Simulation summary

orthorhombic NiCuAl (space group Cmcm), (001) face, NM calculation by r²SCAN => surface energy 2.05 J/m2
Y5HfRh6 (space group Immm) by r²SCAN (remark: metallic, and in good metals electrons carry most of the heat) => bulk over shear modulus 3.73, longitudinal sound speed 4.38 km/s, transverse sound speed 1.95 km/s, mean sound speed 2.20 km/s, Debye temperature 243 K, minimum lattice thermal conductivity 0.64 W/(m K)
AgScSnS4 (space group Imma) by r2SCAN with spin–orbit coupling (remark: The undoped crystal's own electrons and holes change the coefficient by 10 μV/K or more up to 10¹⁹ per cm³ at 600 K and up to 10²⁰ at 900 K, and the second set's often at heavier doping and lower temperature too. Those values, of which some even have their sign reversed, hang on the gap, and on giving electrons and holes the same relaxation time. r2SCAN usually makes a gap too narrow. HSE06 gives these bands a gap of 0.92 eV) => undoped conductivity over relaxation time (c, 300 K) 0.0014 ×10¹⁸ per Ω m s, undoped conductivity over relaxation time (c, 600 K) 0.14 ×10¹⁸ per Ω m s, undoped conductivity over relaxation time (c, 900 K) 0.79 ×10¹⁸ per Ω m s
Na3VH6 (space group R-3), on the lattice of Na3CrH6 by r²SCAN => net moment 0.20 μB/atom